Computed values

Formula & Space group & System & Theory & Coefficient of the T-linear term in the electronic heat capacity [mJ/(mol K²)] \\
\hline
NbCoTe$_{2}$ (niobium cobalt telluride) & #64 & - & PBEsol+DMFT & 10.192 \\
Fe-Pt-Zn compound Fe$_{2}$Pt$_{5}$Zn & #139 & on the lattice of Fe2Ni5Zn & PBEsol+DMFT & 41.472 \\